Calculated properties

[r²SCAN] Ce₃NS₃ (Pnma): electric field gradient V_zz at N = 0.66 ×10²¹ V/m², EFG asymmetry parameter η at the N site = 0.68, magnitude of the N quadrupole coupling constant = 0.326 MHz, highest pure quadrupole resonance frequency of nitrogen = 0.300 MHz
[r²SCAN] SrRh₆SiAs₃ (P6̄m2), (101̄0) surface, terminated by 2 As, with Rh beneath and, on the other side, Rh-terminated, with 2 Rh beneath: mean specific surface energy = 1.36 J/m2, tensile surface stress averaged over both faces and all in-plane directions = 0.2 N/m